First-principles data

compound  symmetry  functional  result
tetragonal Cr2Os3O10  P42/mnm, #136  r2SCAN+U  unit cell volume 315.0 Å³; number of atoms in the cell 30; volume per atom 10.50 Å³
TaWSe3Te  P3m1  LDA  unit cell volume 128.1 Å³; number of formula units Z 1; volume per atom 21.36 Å³
tetragonal NaIn3Te4  I422, #97  HSEsol  unit cell volume 490.2 Å³; number of formula units Z 2; volume per atom 30.64 Å³
monoclinic InGa2Te3  C2/m, #12  rev-vdW-DF2  unit cell volume 773.4 Å³; number of formula units Z 4
rhombohedral SrMgAg4In2  R-3m, #166  r2SCAN  unit cell volume (hexagonal axes) 535.0 Å³; number of formula units Z 3
tetragonal Cu2WSe4  I-42m, #121  r2SCAN  unit cell volume 347.2 Å³; number of formula units Z 2; volume per atom 24.80 Å³
Sn2Si3C5  P3m1  PBE  unit cell volume (10 atoms) 128.0 Å³
O3-NaCoO2  R-3m  MACE-MPA-0 (machine-learned potential)  unit cell volume (hexagonal axes, 12 atoms) 120.1 Å³; volume per atom 10.01 Å³
full-Heusler Ni2MnAl  -  r2SCAN  unit cell volume 191.7 Å³; number of atoms in the cell 16
orthorhombic Zr2CuGeSi3  Cmcm, #63  r2SCAN  unit cell volume 456.1 Å³; number of formula units Z 4
bcc Sn  Im-3m  r2SCAN  unit cell volume 53.93 Å³; number of atoms in the cell 2
monoclinic SrZrSbAsO8  Cm, #8  r2SCAN  unit cell volume 373.5 Å³; number of atoms in the cell 24
cubic Ra2LuTaO6  Fm-3m, #225  HSE06  unit cell volume 606.4 Å³; number of atoms in the cell 40; volume per atom 15.16 Å³
orthorhombic CdAsP  I212121, #24  HSE06  unit cell volume (Z = 4) 286.9 Å³
monoclinic Zn4S3Se  Pm, #6  Stillinger-Weber (force field)  unit cell volume 165.9 Å³; number of formula units Z 1
tetragonal Sr2CuZnO4  P4/mmm, #123  SevenNet-l3i5 (machine-learned potential)  unit cell volume 131.5 Å³; number of formula units Z 1; volume per atom 16.44 Å³